Simulation summary

| Formula | Space group | Method | Remark | Result |
|---|---|---|---|---|
| NaZnP | #129 | DFT-r2SCAN | - | unit cell volume (Z = 2) 111.5 Å³ |
| La2Ni3PdSb4 | P4/nmm | DFT-r2SCAN | - | unit cell volume (Z = 2) 416.6 Å³ |
| K5AuAs2 | #166 | DFT-HSE06 | - | unit cell volume (hexagonal axes) 776.3 Å³; number of formula units Z 3 |
| LaFe2Ga2 | #139 | DFT-PBEsol | - | unit cell volume (10 atoms) 172.8 Å³ |
| ordered RbCl0.8I0.2 | #139 | PET-OMat-S (machine-learned potential) | - | unit cell volume (20 atoms) 822.2 Å³ |
| CrNi6Ge | #123 | MACE-MPA-0 (machine-learned potential) | - | unit cell volume 90.36 Å³; number of formula units Z 1 |
| YFeB | P4/nmm | DFT-PBEsol | doubtful: it relaxed to a cell whose proportions differ from the given one's by over 8% | unit cell volume 93.28 Å³; number of atoms in the cell 6; volume per atom 15.55 Å³ |
| YbCoSi | #62 | DFT-r2SCAN | - | unit cell volume (12 atoms) 193.8 Å³ |
| Pt6Li6Zn2SnGe | #42 | DFT-PBE | - | unit cell volume 957.8 Å³; number of formula units Z 4 |
| Sn2GaSbS5 | #160 | r2SCAN+rVV10 | doubtful: it relaxed to a cell whose proportions differ from the given one's by over 8% | unit cell volume (hexagonal axes, 27 atoms) 662.9 Å³ |
| Gd3O2F4 | I4/mmm | DFT-PBEsol | - | unit cell volume 235.3 Å³; number of atoms in the cell 18 |
| CuMo2O7 | #13 | r2SCAN+U | - | unit cell volume (60 atoms) 916.2 Å³; volume per atom 15.27 Å³ |
| Rb3K2AgSb2 | #166 | PET-OMAD-S (machine-learned potential) | - | unit cell volume (hexagonal axes, 24 atoms) 913.4 Å³ |
| ordered AlP0.6As0.4 | #160 | MACE-MPA-0 (machine-learned potential) | - | unit cell volume (hexagonal axes, 30 atoms) 651.3 Å³ |
| germanium(II) oxide (GeO) | #198 | DFT-PBEsol | - | unit cell volume (8 atoms) 112.9 Å³ |
| Sc3SnCN | #164 | DFT-r2SCAN | - | unit cell volume 190.1 Å³; number of atoms in the cell 12 |